Simulation summary

Compound  Space group  Method  Hyperbolic bandwidth [eV]  Interband ε2 averaged over 800–2500 nm
AcAgHg  P-6m2  r²SCAN  0.00  43